With perturbation theory (r²SCAN), we obtain for CuCdAuSiTe4 (Pc) an ε_∞ (AMSET input) of 11.0.